First-principles data

With hybrid DFT (HSE06), we obtain for Li4Zn3 (I4/mmm) (remark: doubtful: it includes the strain energy of another functional's geometry) a ΔEf of -0.1 eV/atom. Calculations on TaW2Mo (C2/m) with MS0 yield a ΔEf of -0.1 eV/atom. With r²SCAN+U, we obtain for Li2TiO3 (C2/c) a ΔEf of -2.9 eV/atom. In the lab, Li2TiO3 (A) shows a formation enthalpy of -1670.7 kJ/mol (298 K). Calculations on orthorhombic RuCoY (Imma) with DFT (r2SCAN) yield a ΔEf of -0.2 eV/atom. Calculations on AgTeO4 (Cccm) with DFT (r2SCAN) yield a ΔEf of -0.6 eV/atom. Calculations on orthorhombic Hf2N2Te (Immm) with DFT (PBEsol) yield a ΔEf of -1.5 eV/atom. Calculations on orthorhombic AlAgSSe (I212121) with optB88-vdW yield a ΔEf of -0.8 eV/atom. Calculations on triclinic VBiS2 (P-1) with DFT (r2SCAN) yield a ΔEf of -0.8 eV/atom. Calculations on tetragonal CuPd4Sr2Ge3 (P-4m2) with DFT (r2SCAN) yield a ΔEf of -0.6 eV/atom. With r²SCAN+rVV10, we obtain for tetragonal In2PoS2 (I41md) a ΔEf of -0.6 eV/atom. Calculations on trigonal SnPuLiCl6 (P-31c) with r²SCAN+U yield a ΔEf of -1.9 eV/atom. Calculations on monoclinic SnSO3 (P21/m) with DFT (PBEsol) yield a ΔEf of -1.3 eV/atom. Calculations on NdErB2N4 (R32) with DFT (r2SCAN) yield a ΔEf of -1.6 eV/atom. Calculations on monoclinic Cu3Ag2Ir (P2/m) with PBEsol+SOC (remark: doubtful: it includes the strain energy of another functional's geometry) yield a ΔEf of 0.2 eV/atom. With DFT (r2SCAN), we obtain for tetragonal GaCoMn2C (P4/mmm) a ΔEf of -0.1 eV/atom. With DFT (PBEsol), we obtain for monoclinic Al2In3NSb4 (C2) a ΔEf of -0.1 eV/atom.